DFT results

When NiIr (P-6m2) is calculated with r²SCAN, the E_form is 0.1 eV atom⁻¹.

We ran DD-RSH-CAM on a F_Te center in ordered ZnTe0.5S0.5 (Cm, No. 8) (site 2a: 0.43 0 0.79) and found that its charge-state transition level (-/+) referenced to the VBM is 1.79 eV and its charge-state transition level (-/+) under the CBM is 0.74 eV.

When PtTe2 (P-3m1) is calculated with r²SCAN+rVV10, the E_exf per unit area is 26.3 meV/Å², the exfoliation energy is 124 meV atom⁻¹ and the monolayer ionization potential is 4.91 eV.

We ran r²SCAN with HSE06 band edges on a Si_P center in BaP8 (P-1, No. 2) (2i site at (0.1, 0.73, 0.96)) and found that its charge-state transition level (0/+) referenced to the VBM is 0.37 eV, its charge-state transition level (0/+) under the CBM is 1.08 eV, its charge-state transition level (-/0) referenced to the VBM is 0.49 eV and its charge-state transition level (-/0) under the CBM is 0.95 eV.

We ran r²SCAN+rVV10 on SrMn2Sb2 (P-3m1, No. 164) and found that its magnetic moment per atom is 0.0 Bohr magnetons per atom.

When LaRhPb (P-62m, No. 189) is calculated with r²SCAN, the nearest-neighbour bond length d(Rh–Pb) is 2.86 Å and the nearest-neighbour bond length d(La–Rh) is 3.13 Å.

We ran r²SCAN on AcTcPO (P4/nmm) and found that its Ac-site Vzz is -0.23 ×10²¹ V/m², its actinium electric field gradient (EFG) asymmetry parameter is 0.00, its Tc-site Vzz is 12.6 ×10²¹ V/m², its technetium electric field gradient (EFG) asymmetry parameter is 0.00, its magnitude of the Tc quadrupole coupling constant is 39.2 MHz and its highest pure quadrupole resonance frequency of technetium is 6.54 MHz.

When a film of Li on GaP(001) is calculated with r²SCAN with HSE06 band edges (remark: this method failed a lab check: a barrier's change between two contacts on one III–V crystal; this method failed a lab check: a barrier's change between two nitrides or other such compounds on Si or Ge), the n-SBH is 0.828 eV and the p-SBH is 1.41 eV.

We ran r²SCAN on Ag6ZnGa8 (R-3, No. 148) and found that its ρ × λ (worst axis) is 21.0 ×10⁻¹⁶ Ω m².

When La2RhZn3Ge4 (P-4m2, No. 115) is calculated with r²SCAN, the E_form is -0.6 eV atom⁻¹.

We ran r²SCAN on Y2PdAg (Fm-3m) and found that its unscreened Drude plasma frequency ħω_p is 5.53 eV, its lowest plasmon energy is 10.97 eV, its localised surface plasmon Q factor (−ε1/ε2) for 633 nm light is 0.42, its αs (opaque sample) is 38 %, its visible transmittance T_vis at a film thickness of 10 nm is 53 % and its interband ε2 averaged over 800–2500 nm is 14.

We ran GGA-PBEsol on Na2LiInBr2Cl4 (P1, No. 1) (uniaxially strained by -0.8% along [100]) and found that its lowest zone-center optical phonon frequency (negative if imaginary) is 50.58 cm⁻¹, its average high-frequency dielectric constant is 2.907 and its directionally averaged long-wavelength refractive index is 1.705.

We ran r²SCAN+SOC on BaAgScS3 (Cmcm, No. 63) and found that its valence-band spin splitting Δv is 0.00 meV, its coefficient α of the SOC-induced valence-band spin splitting is 0.00 eV Å, its SOC-induced conduction-band spin splitting is 0.00 meV and its k-linear conduction-band spin-splitting coefficient is 0.00 eV Å.

When CaSnN2 (I-42d, No. 122) is calculated with PET-OMat-S (machine-learned potential) (remark: doubtful: it relaxed to a cell whose proportions differ from the given one's by over 8%), the E_form is -0.5 eV atom⁻¹.

When Rb2LiCrI6 (C2/m, No. 12) is calculated with r²SCAN+U+rVV10, the E_above_hull is 7 meV atom⁻¹, the crystal density is 4.42 g/cm^3 and the formation energy per atom including spin-orbit coupling is -1.171 eV atom⁻¹.

When CaAu4Ga2Al (R-3m, No. 166) is calculated with r²SCAN, the average Bader volume of Ca is 14.0 Å³, the average Bader volume of Au is 25.0 Å³, the average Bader volume of Ga is 16.7 Å³ and the average Bader volume of Al is 6.2 Å³.

We ran r²SCAN+rVV10 on C8H14Br2N2O2 (P2_1/c, No. 14) and found that its energy separation between the two highest valence bands is 0.00 eV.

We ran r²SCAN+rVV10 with HSE06 band edges on a Ba_Cs center in CsTbZnSe3 (Cmcm, No. 63) (remark: 4f levels left out) and found that its charge-state transition level (-/+) referenced to the VBM is 2.65 eV and its charge-state transition level (-/+) under the CBM is 0.34 eV.

When I-42d ZnSnAs2(110) on F-43m AlAs(110) is calculated with r²SCAN+rVV10 with HSE06 band edges (remark: not checked against measurements), the valence band step from AlAs to ZnSnAs2 is 0.69 eV and the conduction band step from AlAs to ZnSnAs2 is -0.65 eV.

We ran r²SCAN+U on SnMoF5 (C2/c, No. 15) and found that its mean Bader effective charge QB of Sn is 1.66 e, its mean Bader effective charge QB of Mo is 2.20 e and its mean Bader effective charge QB of F is -0.77 e.

When the GaTe monolayer/Ag(111) interface is calculated with r²SCAN+rVV10, the ideal work of separation (unrelaxed) is 0.631 J/m², the interlayer distance is 2.75 Å and the WF of the contact is 4.28 eV.

We ran B3LYP on NaLa2TlTe4 (P2/m, No. 10) and found that its calculated minimum direct band gap is 2.646 eV.

When Ba2ThS6 (P42/nmc) is calculated with r²SCAN+rVV10 and r²SCAN, the frequency ω of the strongest infrared-active mode is 292 cm⁻¹, the maximum IR mode intensity is 1157 km/mol, the summed IR intensity ΣI_IR is 3037 km/mol and the maximum polar LO phonon wavenumber is 500 cm⁻¹.

We ran GGA-PBEsol on Li6Au2IBr3 (C2) and found that its average high-frequency dielectric constant is 5.513 and its directionally averaged long-wavelength refractive index is 2.348.